[B1WC] Pb3SSeTe (C2/m, #12) (remark: doubtful: it includes the strain energy of another functional's geometry): ΔE_mix vs. P-3m1 Pb3STe2 and P-3m1 Pb3SSe2 = 13.88 meV atom⁻¹